CuNi3Se6 (R3) / r2SCAN / L*: 84 / a*: 0.00 / b*: 3 / CIELAB chroma C*: 3
Ca2AgZn3Al4 (P-4m2) / r2SCAN / L*: 79 / a*: -2 / b*: 1 / CIELAB chroma C*: 2
SmRe4Si2 (P42/mnm) / r2SCAN / L*: 76 / a*: 0.00 / b*: -4 / CIELAB chroma C*: 4
Sc2Pd3Si4 (Cmce) / r2SCAN / L*: 77 / a*: 0.00 / b*: 3 / CIELAB chroma C*: 3
Fe2NiSi (F-43m) / r2SCAN / L*: 77 / CIELAB chroma C*: 4
ZrSnTe (P4/nmm) / r2SCAN / L*: 75 / a*: 1 / b*: 0.00 / CIELAB chroma C*: 1
Sc4Cu2AgGa (R-3m) / r2SCAN / L*: 70 / a*: 4 / b*: 0.00 / CIELAB chroma C*: 4
V2Mo2Al3 (R-3m) / r2SCAN / L*: 81 / a*: -3 / b*: 5 / CIELAB chroma C*: 6